r2SCAN gives Ca3Ni2Si4 [C2/m] a states at the Fermi level of 0.44 per eV per atom.